Computed values

At the DFT-PBEsol level, In2TaTi (space group P4/mmm) shows a cell volume (4 atoms) of 74.30 Å³. According to BEEF-vdW, GaMn2Re (space group Fm-3m) has a cell volume of 201.0 Å³, a number of atoms in the cell of 16 and a volume per atom of 12.56 Å³. According to DFT (r2SCAN), MgInO2 (space group P3) has a cell volume of 898.6 Å³ and a number of formula units Z of 18. According to DFT-PBEsol, SiC (space group P63/mmc) has a cell volume of 33.92 Å³ and a number of formula units Z of 2. According to DFT (r2SCAN), Al3Ba2Si2 (space group C2/m) has a cell volume of 373.7 Å³, a number of atoms in the cell of 14 and a volume per atom of 26.69 Å³. At the PET-OMat-S (machine-learned potential) level, RbSe3 (space group P-1) shows a cell volume (16 atoms) of 569.2 Å³ and a volume per atom of 35.58 Å³. At the EAM (force field) level, MoNi5 (space group P-62m) shows a cell volume of 69.70 Å³, a number of formula units Z of 1 and a volume per atom of 11.62 Å³. At the DFT (r2SCAN) level, Ta4Ge (space group I4/mmm) shows a cell volume (20 atoms) of 354.0 Å³ and a volume per atom of 17.70 Å³. At the MACE-MPA-0+D3(BJ) (machine-learned potential) level, In2O2ClBr (space group Pmm2) shows a cell volume of 124.9 Å³ and a number of formula units Z of 1. According to DFT (r2SCAN), RaZn2P2 (space group P-3m1) has a cell volume of 114.9 Å³ and a number of atoms in the cell of 5. At the SG4 level, Ir2Sc3Tl (space group P4/mmm) shows a cell volume of 110.8 Å³ and a number of formula units Z of 1. According to DFT (r2SCAN), Cu3F12K4Na (space group Im-3m) has a cell volume of 532.4 Å³ and a number of formula units Z of 2. At the DFT (r2SCAN) level, WTe3O12 (space group P-1) shows a cell volume (Z = 1) of 188.6 Å³. At the DFT (r2SCAN) level, ScO (space group R-3m) shows a cell volume (hexagonal axes, Z = 6) of 170.6 Å³. According to DFT (LDA), YNi4Sn (space group Cmmm) has a cell volume (Z = 2) of 171.1 Å³. At the r²SCAN+D3(BJ) level, ordered TiSe1.25S0.75 (space group Pm) shows a cell volume of 253.9 Å³ and a number of atoms in the cell of 12.